Q: What does DFT (r2SCAN) give for F on O's site next to Zr on Si's site in α-quartz SiO2 in P3221?
A: The pair binding energy (F_O• + Zr_Si× -> (F_O-Zr_Si)•, > 0 is attractive) is 1.10 eV and the pair binding energy (F_O′ + Zr_Si× -> (F_O-Zr_Si)′, > 0 is attractive) is 0.94 eV.

Task: estimate the hybrid DFT (HSE06) result for Cl on O's site next to N on O's site in monoclinic ZrO2 in P21/c (remark: Cl_O–N_O(+6) may not be converged).
Answer: pair binding energy (Cl_O• + N_O••••• -> (Cl_O-N_O)••••••, > 0 is attractive) 0.05 eV

Q: What does PBE0 give for a germanium substitutional on silicon paired with hydrogen at an interstitial site (Ge_Si–H_i) in β-Si3N4?
A: The pair binding energy (Ge_Si× + H_i• -> (Ge_Si-H_i)•, > 0 is attractive) is 0.06 eV and the pair binding energy (Ge_Si× + H_i′ -> (Ge_Si-H_i)′, > 0 is attractive) is 0.69 eV.

Q: What does hybrid DFT (HSE06) give for a boron substitutional on carbon paired with an oxygen substitutional on carbon (B_C–O_C) in β-SiC?
A: The pair binding energy (B_C′ + O_C•• -> (B_C-O_C)•, > 0 is attractive) is 1.07 eV.

Task: estimate the hybrid DFT (HSE06) result for substitutional bismuth paired with hydrogen at an interstitial site (Bi_Ge–H_i) in diamond-cubic Ge in No. 227.
Answer: pair binding energy (Fermi level at the valence band maximum, > 0 is attractive) 0.20 eV, pair binding energy (Fermi level in the middle of the gap, > 0 is attractive) 0.95 eV, pair binding energy (Fermi level at the conduction band minimum, > 0 is attractive) 1.10 eV and pair binding energy (neutral defects, > 0 is attractive) 1.62 eV

Task: estimate the hybrid DFT (HSE06) result for a germanium vacancy defect paired with a germanium vacancy defect (Vac_Ge–Vac_Ge) in zinc-blende SiGe in No. 216 (alloy in an ordered configuration) (remark: v_Ge–v_Ge(-1) can rearrange into a lower defect; v_Ge(-1) can rearrange into a lower defect).
Answer: pair binding energy (Fermi level in the middle of the gap, > 0 is attractive) 1.73 eV

Q: What does PBE0 give for Be on Ga's site next to Ca on Ga's site in beta-Ga2O3 in C2/m (remark: the host may rearrange around Be_Ga–Ca_Ga(+1))?
A: The pair binding energy (Be_Ga• + Ca_Ga× -> (Be_Ga-Ca_Ga)•, > 0 is attractive) is 1.20 eV.

Q: What does PBE0 give for a magnesium substitutional on aluminum paired with a nitrogen substitutional on oxygen (Mg_Al–N_O) in α-Al2O3 (remark: Mg_Al–N_O(-2) is lower with its parts further apart)?
A: The pair binding energy (Mg_Al′ + N_O′ -> (Mg_Al-N_O)′′, > 0 is attractive) is -1.01 eV.

Task: estimate the hybrid DFT (HSE06) result for F on O's site next to a vacancy of Ti in anatase TiO2 in I41/amd (remark: the host may rearrange around F_O–v_Ti(+2); the host may rearrange around v_Ti(0)).
Answer: pair binding energy (Fermi level at the host's own trapped hole's level, > 0 is attractive) 0.80 eV

Task: estimate the PBE0 result for a chlorine substitutional on oxygen paired with an oxygen vacancy defect (Cl_O–Vac_O) in B4 ZnO.
Answer: pair binding energy (Cl_O• + Vac_O•• -> (Cl_O-Vac_O)•••, > 0 is attractive) -0.79 eV and pair binding energy (Cl_O• + Vac_O× -> (Cl_O-Vac_O)•, > 0 is attractive) 0.10 eV

Q: What does PBE0 give for a nitrogen substitutional on oxygen paired with a magnesium vacancy defect (N_O–Vac_Mg) in B1 MgO (remark: N_O–v_Mg(+3) can rearrange into a lower defect; N_O–v_Mg can rearrange into a lower defect)?
A: The pair binding energy (N_O••• + Vac_Mg× -> (N_O-Vac_Mg)•••, > 0 is attractive) is 5.15 eV.

Q: What does hybrid DFT (HSE06) give for a magnesium substitutional on hafnium paired with hydrogen at an interstitial site (Mg_Hf–H_i) in ferroelectric orthorhombic HfO2 (remark: the host may rearrange around Mg_Hf–H_i(+2); a lower state of Mg_Hf–H_i(+2) may be missing; the host may rearrange around Mg_Hf(+1))?
A: The pair binding energy (Fermi level at the host's own trapped hole's level, > 0 is attractive) is 0.41 eV.

Q: What does DFT (r2SCAN) give for a gallium substitutional on hafnium paired with a silicon substitutional on hafnium (Ga_Hf–Si_Hf) in ZrHfO4 in No. 7 (alloy in an ordered configuration) (remark: the host may rearrange around Ga_Hf–Si_Hf(+2); the host may rearrange around Ga_Hf(+1))?
A: The pair binding energy (Ga_Hf• + Si_Hf• -> (Ga_Hf-Si_Hf)••, > 0 is attractive) is 0.63 eV.

Q: What does hybrid DFT (HSE06) give for a silicon substitutional on arsenic paired with hydrogen at an interstitial site (Si_As–H_i) in zinc-blende GaAs?
A: The pair binding energy (Fermi level at the valence band maximum, > 0 is attractive) is 0.91 eV, the pair binding energy (Fermi level in the middle of the gap, > 0 is attractive) is 0.91 eV, the pair binding energy (Fermi level at the conduction band minimum, > 0 is attractive) is 0.03 eV and the pair binding energy (neutral defects, > 0 is attractive) is 2.26 eV.

Task: estimate the DFT (r2SCAN) result for a zinc substitutional on copper paired with a zinc substitutional on copper (Zn_Cu–Zn_Cu) in cuprite (Cu2O).
Answer: pair binding energy (Zn_Cu• + Zn_Cu• -> (Zn_Cu-Zn_Cu)••, > 0 is attractive) -0.22 eV, pair binding energy (Zn_Cu× + Zn_Cu• -> (Zn_Cu-Zn_Cu)•, > 0 is attractive) 0.33 eV and pair binding energy (Zn_Cu× + Zn_Cu× -> (Zn_Cu-Zn_Cu)×, > 0 is attractive) 0.79 eV

Q: What does PBE0 give for a carbon substitutional on nitrogen paired with a zirconium substitutional on aluminum (C_N–Zr_Al) in 2H-AlN?
A: The pair binding energy (C_N× + Zr_Al• -> (C_N-Zr_Al)•, > 0 is attractive) is 0.41 eV, the pair binding energy (C_N′ + Zr_Al• -> (C_N-Zr_Al)×, > 0 is attractive) is 0.96 eV and the pair binding energy (C_N′ + Zr_Al× -> (C_N-Zr_Al)′, > 0 is attractive) is 0.04 eV.

Q: What does PBE0 give for a fluorine substitutional on oxygen paired with an oxygen vacancy defect (F_O–Vac_O) in A-type La2O3?
A: The pair binding energy (F_O• + Vac_O•• -> (F_O-Vac_O)•••, > 0 is attractive) is -0.42 eV, the pair binding energy (F_O• + Vac_O• -> (F_O-Vac_O)••, > 0 is attractive) is -0.28 eV and the pair binding energy (F_O• + Vac_O× -> (F_O-Vac_O)•, > 0 is attractive) is -0.18 eV.

Task: estimate the DFT (r2SCAN) result for substitutional boron paired with oxygen at an interstitial site (B_Si–O_i) in c-Si.
Answer: pair binding energy (B_Si′ + O_i× -> (B_Si-O_i)′, > 0 is attractive) 0.24 eV

Task: estimate the DFT (r2SCAN) result for a gallium-on-antimony antisite paired with a tellurium substitutional on antimony (Ga_Sb–Te_Sb) in zinc-blende GaSb in No. 216.
Answer: pair binding energy (Ga_Sb′′ + Te_Sb• -> (Ga_Sb-Te_Sb)′, > 0 is attractive) 0.45 eV

Q: What does PBE0 give for an indium substitutional on tin paired with hydrogen at an interstitial site (In_Sn–H_i) in rutile SnO2 in No. 136?
A: The pair binding energy (In_Sn× + H_i• -> (In_Sn-H_i)•, > 0 is attractive) is 0.35 eV and the pair binding energy (In_Sn′ + H_i• -> (In_Sn-H_i)×, > 0 is attractive) is 0.63 eV.

Q: What does hybrid DFT (HSE06) give for a niobium substitutional on molybdenum paired with a sulfur vacancy defect (Nb_Mo–Vac_S) in 2H-MoS2?
A: The pair binding energy (Nb_Mo′ + Vac_S× + h⁺ -> (Nb_Mo-Vac_S)×, > 0 is attractive) is 0.10 eV, the pair binding energy (Nb_Mo′ + Vac_S× -> (Nb_Mo-Vac_S)′, > 0 is attractive) is 0.08 eV and the pair binding energy (Nb_Mo′ + Vac_S′ -> (Nb_Mo-Vac_S)′′, > 0 is attractive) is -0.46 eV.

Task: estimate the DFT (r2SCAN) result for a fluorine substitutional on oxygen paired with an yttrium substitutional on hafnium (F_O–Y_Hf) in HfSiO4 in No. 141 (remark: the host may rearrange around F_O–Y_Hf(-2); the host may rearrange around F_O(-1)).
Answer: pair binding energy (F_O′ + Y_Hf′ -> (F_O-Y_Hf)′′, > 0 is attractive) -0.11 eV

Task: estimate the hybrid DFT (HSE06) result for a magnesium substitutional on zinc paired with hydrogen at an interstitial site (Mg_Zn–H_i) in ZnGaInO4 in No. 10 (alloy in an ordered configuration).
Answer: pair binding energy (Fermi level at the valence band maximum, > 0 is attractive) 0.01 eV, pair binding energy (Fermi level in the middle of the gap, > 0 is attractive) 0.01 eV, pair binding energy (Fermi level at the conduction band minimum, > 0 is attractive) 0.01 eV and pair binding energy (neutral defects, > 0 is attractive) 0.01 eV

Task: estimate the hybrid DFT (HSE06) result for a phosphorus substitutional on germanium paired with an oxygen vacancy defect (P_Ge–Vac_O) in α-quartz GeO2.
Answer: pair binding energy (P_Ge• + Vac_O× -> (P_Ge-Vac_O)•, > 0 is attractive) -1.04 eV

Task: estimate the hybrid DFT (HSE06) result for F on O's site next to a vacancy of Si in Si2N2O in Cmc21 (remark: the host may rearrange around F_O–v_Si(+1); a lower state of v_Si(+1) may be missing; v_Si can rearrange into a lower defect).
Answer: pair binding energy (Fermi level at the valence band maximum, > 0 is attractive) 2.23 eV

Q: What does DFT (r2SCAN) give for a carbon substitutional on sulfur paired with a niobium substitutional on tungsten (C_S–Nb_W) in tungstenite (WS2) in No. 194?
A: The pair binding energy (C_S× + Nb_W′ -> (C_S-Nb_W)′, > 0 is attractive) is -0.24 eV and the pair binding energy (C_S′ + Nb_W′ -> (C_S-Nb_W)′′, > 0 is attractive) is -0.78 eV.

Task: estimate the hybrid DFT (HSE06) result for an oxygen vacancy defect paired with a silicon vacancy defect (Vac_O–Vac_Si) in zircon-type ZrSiO4 (remark: v_O–v_Si(+2) can rearrange into a lower defect; the host may rearrange around v_O–v_Si(+2); v_O–v_Si can rearrange into a lower defect; v_Si(0) can rearrange into a lower defect; the host may rearrange around v_Si(0); v_Si can rearrange into a lower defect).
Answer: pair binding energy (Vac_O•• + Vac_Si× -> (Vac_O-Vac_Si)••, > 0 is attractive) 3.14 eV

Task: estimate the PBE0 result for a carbon substitutional on oxygen paired with a gallium substitutional on indium (C_O–Ga_In) in bixbyite In2O3 in No. 206 (remark: C_O–Ga_In(+6) may not be converged; C_O(+6) may not be converged).
Answer: pair binding energy (C_O•••••• + Ga_In× -> (C_O-Ga_In)••••••, > 0 is attractive) 1.57 eV

Q: What does hybrid DFT (HSE06) give for hydrogen at an interstitial site paired with hydrogen at an interstitial site (H_i–H_i) in bixbyite Y2O3?
A: The pair binding energy (Fermi level at the host's own trapped hole's level, > 0 is attractive) is -0.24 eV, the pair binding energy (Fermi level in the middle of the gap, > 0 is attractive) is -0.24 eV, the pair binding energy (Fermi level at the conduction band minimum, > 0 is attractive) is -0.32 eV and the pair binding energy (neutral defects, > 0 is attractive) is 3.80 eV.

Q: What does hybrid DFT (HSE06) give for an aluminum substitutional on gallium paired with a fluorine substitutional on nitrogen (Al_Ga–F_N) in wurtzite GaN?
A: The pair binding energy (Al_Ga× + F_N•• -> (Al_Ga-F_N)••, > 0 is attractive) is 0.02 eV and the pair binding energy (Al_Ga× + F_N× -> (Al_Ga-F_N)×, > 0 is attractive) is 0.26 eV.

Task: estimate the hybrid DFT (HSE06) result for an aluminum substitutional on boron paired with a boron-on-nitrogen antisite (Al_B–B_N) in hexagonal BN (remark: Al_B–B_N(+4) may not be converged; B_N(+1) may not be converged).
Answer: pair binding energy (Fermi level at the valence band maximum, > 0 is attractive) 3.28 eV

Task: estimate the hybrid DFT (HSE06) result for a potassium substitutional on tin paired with an yttrium substitutional on tin (K_Sn–Y_Sn) in α-SnO.
Answer: pair binding energy (Fermi level at the valence band maximum, > 0 is attractive) 0.26 eV, pair binding energy (Fermi level in the middle of the gap, > 0 is attractive) 0.26 eV, pair binding energy (Fermi level at the conduction band minimum, > 0 is attractive) 0.26 eV and pair binding energy (neutral defects, > 0 is attractive) 0.88 eV